DFT results

4H-barium rhodate by PBEsol+DMFT at 600 K, paramagnetic -> m*/m_DFT from DMFT 1.5, Sommerfeld coefficient γ per formula unit from DMFT 22.3 mJ/(mol K²), largest equal-time local moment along one axis in DMFT 1.38 μB, largest screened local moment along one axis from paramagnetic DMFT 0.4 μB, energy gap from paramagnetic DMFT 0.0 eV
potassium cobalt oxide K2CoO3 (#63), double counting: fixed, kelvin: 600 by PBEsol+DMFT at 600 K with a fixed double counting, paramagnetic -> m*/m_DFT from DMFT 2.9, Sommerfeld coefficient γ per formula unit from DMFT 95.8 mJ/(mol K²), largest screened local moment along one axis from paramagnetic DMFT 1.3 μB, largest equal-time local moment along one axis in DMFT 1.98 μB